| compound | space group | case | theory | result |
|---|---|---|---|---|
| CaLaZnTaO6 | Cm | - | HISS+SOC | frequency of the lowest Γ-point optical mode (negative values denote imaginary frequencies) 70.16 cm-1 |
| ReSeTe | P3m1 | - | r²SCAN+rVV10 | frequency of the lowest Γ-point optical mode (negative values denote imaginary frequencies) 97.02 cm-1 |
| NbW3 | P4/mmm | - | MACE-MPA-0 (machine-learned potential) | frequency of the lowest Γ-point optical mode (negative values denote imaginary frequencies) 123.7 cm-1 |
| PtCu4 | I4/m | - | HSE06 | frequency of the lowest Γ-point optical mode (negative values denote imaginary frequencies) 126.5 cm-1 |
| InCuSb2 | Cmmm | - | PBEsol | frequency of the lowest Γ-point optical mode (negative values denote imaginary frequencies) 45.93 cm-1 |
| TaGeSb | P4/nmm | - | HSE06 | frequency of the lowest Γ-point optical mode (negative values denote imaginary frequencies) 75.18 cm-1 |
| BaLiIn3 | I-4m2 | with the lattice vectors of BaZnIn3 | r2SCAN | frequency of the lowest Γ-point optical mode (negative values denote imaginary frequencies) 49.52 cm-1 |
| Ta2NbCN2 | Pm | +3% shear strain between [100] and [010] | r2SCAN | frequency of the lowest Γ-point optical mode (negative values denote imaginary frequencies) 131.0 cm-1 |
| La2ZnCu | Amm2 | - | PBEsol | frequency of the lowest Γ-point optical mode (negative values denote imaginary frequencies) 64.87 cm-1 |
| BeAg2SnS4 | I-42m | - | PBEsol | frequency of the lowest Γ-point optical mode (negative values denote imaginary frequencies) 50.22 cm-1 |
| SrMg2InAl | I4mm | - | PBEsol | frequency of the lowest Γ-point optical mode (negative values denote imaginary frequencies) 91.40 cm-1; phonon-limited basal-plane resistivity at 300 K 18.20 μΩ cm; ρ_ph(300 K) along c 16.75 μΩ cm; total EPC strength λ 0.355; electron mean free path at 300 K 9.117 nm |
| YIn3GaN5 | R3m | - | r2SCAN | frequency of the lowest Γ-point optical mode (negative values denote imaginary frequencies) 39.64 cm-1 |
| In5AlP4Sb2 | P3m1 | - | PBEsol | frequency of the lowest Γ-point optical mode (negative values denote imaginary frequencies) 24.18 cm-1 |
| Cd5SSe2Te2 | R3m | - | Stillinger-Weber (force field) | frequency of the lowest Γ-point optical mode (negative values denote imaginary frequencies) 35.17 cm-1 |
| Sn2TiTe6 | P-3m1 | - | HSE06+D3(BJ) | frequency of the lowest Γ-point optical mode (negative values denote imaginary frequencies) 22.87 cm-1 |
| W4AlSe8 | F-43m | - | PBEsol | frequency of the lowest Γ-point optical mode (negative values denote imaginary frequencies) 34.97 cm-1 |
| HgSc2Se4 | P-42m | - | r2SCAN | frequency of the lowest Γ-point optical mode (negative values denote imaginary frequencies) 26.37 cm-1 |
| MAX-phase V2GaC | - | under uniaxial strain of +3.6% in the [11-20] direction, other dimensions fixed | PET-OMat-S (machine-learned potential) | frequency of the lowest Γ-point optical mode (negative values denote imaginary frequencies) 95.25 cm-1 |
| L10 iron platinum | P4/mmm | at 6 GPa | PBEsol | frequency of the lowest Γ-point optical mode (negative values denote imaginary frequencies) 177.2 cm-1 |
| ordered CdSe0.6Te0.4 | Immm | - | PET-OMat-S (machine-learned potential) | frequency of the lowest Γ-point optical mode (negative values denote imaginary frequencies) -44.61 cm-1 |
| MgHgSn2As3P | P1 | +2.25% biaxial strain in the (001) plane, other dimensions held | r2SCAN | frequency of the lowest Γ-point optical mode (negative values denote imaginary frequencies) 41.53 cm-1 |
| w-boron nitride | - | +1.12% [1-100]/[11-20] shear strain | LDA | frequency of the lowest Γ-point optical mode (negative values denote imaginary frequencies) 477.5 cm-1 |
| ordered Hg0.2Zn0.8Te | I-4m2 | +3.6% [100]/[001] shear strain | r2SCAN | frequency of the lowest Γ-point optical mode (negative values denote imaginary frequencies) 23.87 cm-1 |
| calcium metaniobate | C2/m | - | BEEF-vdW | frequency of the lowest Γ-point optical mode (negative values denote imaginary frequencies) 135.0 cm-1 |